{"compound": "Sc-Pd-In compound Sc2Pd3In2", "space_group": "R-3m", "method": "r2SCAN", "cell volume V (hexagonal axes, 21 atoms) [Å³]": 402.6}
{"compound": "indium aluminum gallium sulfide (In2AlGaS4)", "space_group": "C2", "method": "LDA", "cell volume V [Å³]": 378.3, "number of formula units Z": 2}
{"compound": "Rb2Sb3", "space_group": "Fmmm", "method": "r²SCAN+rVV10", "cell volume V (Z = 8) [Å³]": 1661, "volume per atom [Å³]": 41.53}
{"compound": "BiSbCl4", "space_group": "P1", "method": "r²SCAN+rVV10", "cell volume V [Å³]": 167.4, "number of atoms in the cell": 6}
{"compound": "Cd2K2PSb", "space_group": "P3m1", "method": "PET-OMAD-S (machine-learned potential)", "cell volume V [Å³]": 203.6, "number of atoms in the cell": 6}
{"compound": "sphalerite ZnSe", "method": "PW91", "cell volume V [Å³]": 188.5, "number of atoms in the cell": 8}
{"compound": "InBa2O3F", "space_group": "P4/nmm", "method": "vdW-DF3-opt1", "cell volume V (Z = 2) [Å³]": 240.8}
{"compound": "hafnium zirconium titanium oxide (Hf2ZrTiO8)", "space_group": "C222", "method": "PBEsol", "cell volume V (24 atoms) [Å³]": 318.5, "volume per atom [Å³]": 13.27}
{"compound": "CrMgPBr", "space_group": "Pmm2", "method": "PBEsol", "cell volume V (Z = 1) [Å³]": 97.19}
{"compound": "rock salt BeO", "method": "HSE06", "cell volume V [Å³]": 46.88, "number of formula units Z": 4, "volume per atom [Å³]": 5.860}
{"compound": "NbV5AuSn", "space_group": "Pmm2", "method": "r2SCAN", "cell volume V [Å³]": 126.6, "number of formula units Z": 1}
{"compound": "FeSi-type OsSi", "method": "PBEsol", "cell volume V [Å³]": 107.1, "number of atoms in the cell": 8}
{"compound": "Al3V3N8", "space_group": "Pm", "method": "SevenNet-l3i5 (machine-learned potential)", "cell volume V (14 atoms) [Å³]": 169.4, "volume per atom [Å³]": 12.10}
{"compound": "Lu-Tb-Mn compound LuTbMn4", "space_group": "F-43m", "method": "SevenNet-0 (machine-learned potential)", "cell volume V (Z = 4) [Å³]": 373.1}
{"compound": "21R-ZnS", "method": "PBE", "cell volume V (hexagonal axes) [Å³]": 848.2, "number of atoms in the cell": 42}
{"compound": "Heusler SnCuRh2", "space_group": "Fm-3m", "method": "PBE", "cell volume V [Å³]": 240.4, "number of atoms in the cell": 16}
{"compound": "Hg2WP2S2", "space_group": "P3m1", "method": "r²SCAN+rVV10", "cell volume V (Z = 1) [Å³]": 146.9}
{"compound": "V2SiO4", "space_group": "Imma", "method": "r2SCAN", "cell volume V (56 atoms) [Å³]": 565.6}
{"compound": "indium gallium telluride (InGa2Te3)", "space_group": "C2/m", "method": "r²SCAN+rVV10", "cell volume V (24 atoms) [Å³]": 845.5, "volume per atom [Å³]": 35.23}
{"compound": "SrCaTi2O6", "space_group": "R3", "method": "PBEsol", "cell volume V (hexagonal axes) [Å³]": 372.5, "number of formula units Z": 3}
{"compound": "Ti-W-Nb-Ru compound TiWNb5Ru7", "space_group": "Amm2", "method": "PBE", "cell volume V (Z = 2) [Å³]": 440.9}
{"compound": "Eu-Zn-In compound EuZnIn", "space_group": "Imm2", "method": "HSE06", "cell volume V [Å³]": 317.0, "number of atoms in the cell": 12}
{"compound": "CdSiBi2", "space_group": "I-42d", "method": "r2SCAN", "cell volume V (16 atoms) [Å³]": 538.2}
{"compound": "Mn-Au compound MnAu2", "space_group": "Cmmm", "method": "PBE", "cell volume V [Å³]": 107.0, "number of atoms in the cell": 6}
{"compound": "thortveitite-type Cd2As2O7", "method": "r2SCAN", "cell volume V [Å³]": 302.7, "number of formula units Z": 2, "volume per atom [Å³]": 13.76}
{"compound": "NiAgBi2", "space_group": "P-3m1", "method": "PET-OMat-S (machine-learned potential)", "cell volume V (4 atoms) [Å³]": 92.75}
{"compound": "sodium phosphide (NaP)", "space_group": "P212121", "method": "r2SCAN", "cell volume V [Å³]": 340.3, "number of formula units Z": 8}
{"compound": "In", "space_group": "I4/mmm", "method": "PET-OMAD-S (machine-learned potential)", "remark": "doubtful", "cell volume V (2 atoms) [Å³]": 51.19, "volume per atom [Å³]": 25.59}
{"compound": "Li2Au", "space_group": "P6/mmm", "method": "r2SCAN", "cell volume V (Z = 1) [Å³]": 44.52, "volume per atom [Å³]": 14.84}
{"compound": "hafnium titanium carbide (HfTi4C5)", "space_group": "C2/m", "method": "PET-OMat-S (machine-learned potential)", "cell volume V [Å³]": 214.3, "number of formula units Z": 2, "volume per atom [Å³]": 10.71}
{"compound": "Ti-Ni compound TiNi5", "space_group": "Cmmm", "method": "EAM (force field)", "cell volume V [Å³]": 140.7, "number of atoms in the cell": 12}
{"compound": "PtH2Br2", "space_group": "Cmmm", "method": "rVV10", "cell volume V (Z = 2) [Å³]": 182.8}